DFT results

compound & symmetry & theory & energy of the lowest plasmon for the best-conducting or the mean polarisation [eV] \\
\hline
hexagonal GaBa$_{2}$Ge$_{3}$ & P$\bar{6}$m2 & r2SCAN, for the best-conducting or the mean polarisation & 11.50 \\
Mg2PdCd & Fm-3m & r2SCAN, for the best-conducting or the mean polarisation & 11.11 \\
cubic ReTaSr$_{2}$O$_{6}$ & Fm$\bar{3}$m & r2SCAN, for the best-conducting or the mean polarisation & 1.41 \\
SbP & Fm-3m & r2SCAN, for the best-conducting or the mean polarisation & 5.50 \\